DFT results

Formula; Symmetry; System; Method; 589 nm refractive index with excitonic contributions included
BeZnS₂; #115; +1.5% uniaxial strain along [001]; HSE06+BSE; 2.578